First-principles data

crystal; space group; case; functional; remark; result; experimental value
Nb3W2C5; P-6m2; lattice parameters set to W2Mo3C5 values; DFT-PBEsol; -; "phonon-limited basal-plane resistivity at 300 K 18.89 μΩ·cm; c-axis resistivity due to electron-phonon scattering at 300 K 65.31 μΩ·cm; electron-phonon coupling strength λ 0.555; electron mean free path at 300 K 4.419 nm"; -
AlB2-type ZrB2; P6/mmm; -; DFT-PBEsol; -; "phonon-limited basal-plane resistivity at 300 K 4.495 μΩ·cm; electron-phonon coupling strength λ 0.114; electron mean free path at 300 K 50.49 nm"; resistivity 9.2 μΩ cm (AlB2 type, 293 K)
ZnAgMgSr; R3m; -; DFT-r2SCAN; -; "phonon-limited basal-plane resistivity at 300 K 12.16 μΩ·cm; c-axis resistivity due to electron-phonon scattering at 300 K 27.36 μΩ·cm; electron-phonon coupling strength λ 0.398; electron mean free path at 300 K 9.328 nm"; -
WZrGe; P-62m; lattice parameters set to TiWGe values; DFT-PBEsol; -; "phonon-limited basal-plane resistivity at 300 K 183.3 μΩ·cm; c-axis resistivity due to electron-phonon scattering at 300 K 40.63 μΩ·cm; electron-phonon coupling strength λ 0.902; electron mean free path at 300 K 1.686 nm"; -
Ti5Sc; P-62m; lattice parameters set to ScHf5 values; DFT-PBEsol; doubtful; "phonon-limited basal-plane resistivity at 300 K 183.0 μΩ·cm; c-axis resistivity due to electron-phonon scattering at 300 K 275.5 μΩ·cm; electron-phonon coupling strength λ 1.020; electron mean free path at 300 K 0.925 nm"; -
Sc3Si5; P-62m; -; DFT-r2SCAN; -; "phonon-limited basal-plane resistivity at 300 K 40.00 μΩ·cm; c-axis resistivity due to electron-phonon scattering at 300 K 44.30 μΩ·cm; electron-phonon coupling strength λ 0.509; electron mean free path at 300 K 5.564 nm"; -
AgPt2Mg3; P4/mmm; -; DFT-r2SCAN; -; "phonon-limited basal-plane resistivity at 300 K 4.861 μΩ·cm; c-axis resistivity due to electron-phonon scattering at 300 K 3.990 μΩ·cm; electron-phonon coupling strength λ 0.182; electron mean free path at 300 K 30.69 nm"; -